When Cu2Pt9Nb (P4/mmm, #123) is calculated with DFT-r2SCAN, the bare plasma frequency ωpl is 4.29 eV, the rms Fermi velocity ⟨v_F²⟩^(1/2) is 3.01 ×10⁵ m/s, the ρλ is 9.08 ×10⁻¹⁶ Ω m², the smallest principal plasma frequency is 3.66 eV, the maximum plasma frequency is 4.58 eV and the ρ × λ (best axis) is 8.07 ×10⁻¹⁶ Ω m².

We ran DFT-HSE06 on a nitrogen vacancy (V_N) in hexagonal InN (remark: further charges may be stable) and found that its charge-state transition level (+/0) referenced to the VBM is 0.67 eV and its charge-state transition level (+/0) under the CBM is 0.00 eV.

We ran r²SCAN+rVV10 with HSE06 band edges on a nitrogen substitutional on tellurium (N_Te) in AlGaBaTe4 (P4/nbm, #125) (remark: further charges may be stable) and found that its number of unpaired electrons in the 0 charge state is 1 and its number of unpaired electrons in the -1 charge state is 0.00.

We ran HSE06+SOC on holes in SrY2Si2S8 (Cc) (remark: The holes are so heavy that they may hop rather than move in bands, which the calculation assumes) and found that its S (300 K, doping 1e+18 cm⁻³) is 691 μV K⁻¹, its S (300 K, doping 1e+19 cm⁻³) is 493 μV K⁻¹ and its S (300 K, doping 1e+20 cm⁻³) is 294 μV K⁻¹.

We ran DFT-PBEsol on CaIrCoSi2 (C2) and found that its cell volume per atom is 15.6 Å³/atom.

When Ta3TiN6 (Ia-3, #206) is calculated with DFT-r2SCAN, the highest magnetic moment on any atom is 0.43 μ_B, the magnetization is 0.07 T, the spin polarization ratio at the Fermi energy (absolute value) is 75 % and the energy change from FM to the most stable non-FM ordering is 7 meV per magnetic atom.

We ran DFT-r2SCAN on Mg2Ni3Sn2 (R3m) (remark: metallic, and in good metals electrons carry most of the heat) and found that its K/μ is 2.22, its longitudinal sound velocity vL is 4.97 km s⁻¹, its shear-wave speed cs is 2.64 km s⁻¹, its Debye velocity is 2.95 km s⁻¹, its Debye characteristic temperature is 348 K and its κph,min is 0.90 W m⁻¹ K⁻¹.

We ran DFT-r2SCAN on MgSrC2O6 (R-3, #148) (-1% biaxial strain in the (0001) plane) and found that its wavenumber of the lowest-lying optical phonon at the Brillouin zone centre (negative if imaginary) is 92.88 1/cm, its average high-frequency dielectric constant is 2.616, its long-wavelength refractive index n∞ averaged over polarisation directions is 1.617 and its Δn (ne − no) is -0.160.

When the (110) surface of Mg2SeTe (I-42d) (4.4 Å film) is calculated with HISS, the surface EA is 2.87 eV.

We ran DFT-r2SCAN on Zr2Sc4Si3B3Se3(10-10) (P-62m, #189) and found that its surface energy σ is 1.27 J/m^2.

When CrVSe4 (P-6m2) is calculated with r²SCAN+rVV10 shifted to the HSE06 gap, the ordinary index no at 589 nm (E ⊥ c) is 3.92 and the refractive index along the c axis at 589 nm is 3.57.

When MnFe14Ir (Cmmm) is calculated with DFT-r2SCAN, the DOS at the Fermi level is 0.57 per eV per atom.